Calculated properties

Sc8ZnCuSe2S4 (C2/m) | r2SCAN | mean nearest-neighbour (NN) distance of copper for a coordination number of 6: 2.654 Å | mean nearest-neighbour (NN) distance of zinc for a coordination number of 6: 2.681 Å